{"compound": "Mg2RuGe", "space_group": "F-43m", "method": "r²SCAN", "flat-surface absorptance averaged over the solar spectrum [%]": 44, "plasmonic figure of merit −ε′/ε″ at 633 nm": 0.46, "reflectivity at 633 nm [%]": 55, "visible light transmittance of a film 10 nm thick [%]": 42, "difference in %R between polarizations (λ = 633 nm) [points]": 0, "plasma frequency anisotropy ω_p,mid/ω_p,max along the principal axes": 1}